| Crystal | Space group | Functional | Remark | Result |
|---|---|---|---|---|
| ZnV₂O₄ (zinc vanadium oxide) | I4₁/a | PBE+U | - | unit cell volume (Z = 4) 314.7 Å³ |
| Al₄AsP₃ | P4̄3m | DFT (PBE) | - | unit cell volume 171.9 Å³; number of formula units Z 1; volume per atom 21.49 Å³ |
| Ge₅Mo₃Si | C2 | DFT (PBEsol) | - | unit cell volume 262.1 Å³; number of formula units Z 2 |
| As₂CdGe | Amm2 | PET-OMAD-S (machine-learned potential) | - | unit cell volume (32 atoms) 819.1 Å³ |
| In3Al2As5 | R3m | DFT (PBE) | - | unit cell volume (hexagonal axes, 30 atoms) 810.3 Å³ |
| TlCaZrF7 | Cmcm | r2SCAN meta-GGA | - | unit cell volume 654.0 Å³; number of formula units Z 4; volume per atom 16.35 Å³ |
| Y₂Se₃ (yttrium selenide) | Ia3̄ | MACE-MPA-0 (machine-learned potential) | - | unit cell volume (80 atoms) 2361 Å³; volume per atom 29.52 Å³ |
| BaSr2PbO5 | P-42m | HSE06 hybrid DFT | - | unit cell volume (Z = 1) 174.8 Å³ |
| Ag-Co-Al compound AgCo₂Al₃ | P4/mmm | PET-OMat-S (machine-learned potential) | - | unit cell volume (6 atoms) 79.60 Å³ |
| NbReS₄ (niobium rhenium sulfide) | P6̄m2 | r2SCAN+rVV10 | - | unit cell volume 111.6 Å³; number of atoms in the cell 6 |
| Mg₄CdHgTe₆ (magnesium cadmium mercury telluride) | P1 | DFT (PBEsol) | - | unit cell volume 404.6 Å³; number of formula units Z 1; volume per atom 33.71 Å³ |
| AlVO₄ (aluminum vanadium oxide) | P3₁21 | r2SCAN meta-GGA | - | unit cell volume 277.9 Å³; number of formula units Z 3 |
| CsK₃Pb₄O₆ (cesium potassium lead oxide) | R3 | r2SCAN meta-GGA | - | unit cell volume (hexagonal axes, 42 atoms) 975.2 Å³ |
| Ge₃Pb₄Si | Pmm2 | SOGGA | doubtful: it relaxed to a cell whose proportions differ from the given one's by over 8% | unit cell volume 230.3 Å³; number of atoms in the cell 8 |
| Ag4AsI | I4/mmm | revTPSS | - | unit cell volume (Z = 2) 268.6 Å³ |
| C8H18N4O6 | P21/c | r2SCAN+rVV10 | - | unit cell volume 586.1 Å³; number of formula units Z 2 |
| LiO | P-6m2 | OFR2 | - | unit cell volume 32.54 Å³; number of atoms in the cell 4; volume per atom 8.134 Å³ |
| S₅Se₂Sn₇ | R3̄m | PET-OMat-S (machine-learned potential) | - | unit cell volume (hexagonal axes) 1082 Å³; number of formula units Z 3 |
| Sc₂BaSnO₆ (scandium barium tin oxide) | R3 | MACE-MPA-0 (machine-learned potential) | - | unit cell volume (hexagonal axes) 417.9 Å³; number of atoms in the cell 30 |
| S₂SeSn₂Te | Pm | r2SCAN+D3(BJ) | - | unit cell volume 157.4 Å³; number of formula units Z 1 |
| ScVO₄ (scandium vanadium oxide) | Cmcm | PET-OMAD-S (machine-learned potential) | - | unit cell volume (Z = 4) 310.3 Å³; volume per atom 12.93 Å³ |
| IrNi₇Si₈ (iridium nickel silicide) | Cm | GFN1-xTB (tight binding) | doubtful: it relaxed to a cell whose proportions differ from the given one's by over 8% | unit cell volume (32 atoms) 449.6 Å³ |
| Ti₇NbC₄ (titanium niobium carbide) | R3m | DFT (PBEsol) | - | unit cell volume (hexagonal axes, 36 atoms) 472.3 Å³; volume per atom 13.12 Å³ |
| Mo-Ir-Ga compound MoIrGa | F4̄3m | vdW-DF-cx | - | unit cell volume (Z = 4) 203.5 Å³ |
| Li₃TaO₄ (lithium tantalum oxide) | P4̄2₁m | DFT (PBEsol) | - | unit cell volume (Z = 2) 152.1 Å³ |
| Sc2CuAl | Fm-3m | r2SCAN+rVV10 | - | unit cell volume (Z = 4) 293.0 Å³ |
| cubic BaO₃Zr | Pm3̄m | vdW-DF3-opt2 | - | unit cell volume (Z = 1) 74.05 Å³; volume per atom 14.81 Å³ |
| stranskiite (As₂CuO₈Zn₂) | - | MACE-MPA-0 (machine-learned potential) | - | unit cell volume (Z = 1) 166.8 Å³ |
| Rb₂FeAuCl₆ (rubidium iron gold chloride) | I4/mmm | r2SCAN+U+rVV10 | - | unit cell volume 520.4 Å³; number of atoms in the cell 20; volume per atom 26.02 Å³ |
| Ta-Zn compound TaZn₃ | Pm3̄m | r2SCAN meta-GGA | - | unit cell volume 58.72 Å³; number of formula units Z 1; volume per atom 14.68 Å³ |
| CdCuO₆Se₂ | P2₁/c | DFT (PBEsol) | - | unit cell volume 566.4 Å³; number of formula units Z 4; volume per atom 14.16 Å³ |
| KNa₂Sn₂Cl₇ (potassium sodium tin chloride) | Imm2 | r2SCAN+rVV10 | - | unit cell volume 703.7 Å³; number of formula units Z 2 |